formula & symmetry & method & result \\
\hline
monoclinic magnesium manganese tungsten oxide Mg2MnWO6 & P2_1/c & PBEsol & cell volume V (20 atoms) 208.6 Å³ \\
PbGe$_{9}$ & I$\bar{4}$m2, No. 119 & PBEsol & unit cell volume 488.9 Å³; number of formula units Z 2 \\
NaAsS$_{2}$ & C2/c, No. 15 & LDA & conventional cell volume 328.0 Å³; number of atoms in the cell 16; volume per atom 20.50 Å³ \\
MgGeSe$_{2}$ & P4/mmm, No. 123 & PET-MAD-S 1.6 (machine-learned potential) & unit-cell volume (Z = 1) 86.50 Å³; volume per atom 21.62 Å³ \\
Hf3GaCN & P-3m1 & r²SCAN & unit cell volume (12 atoms) 174.5 Å³; volume per atom 14.54 Å³ \\
CaNbGa4S & P4/nmm & r²SCAN & unit cell volume (14 atoms) 260.4 Å³ \\
CsK$_{2}$InBr$_{4}$ & I4/mmm, No. 139 & HSE06 & unit-cell volume 652.2 Å³; number of atoms in the cell 16 \\
β-cristobalite SiO$_{2}$ & I$\bar{4}$2d, No. 122 & r²SCAN & unit cell volume 180.4 Å³; number of atoms in the cell 12 \\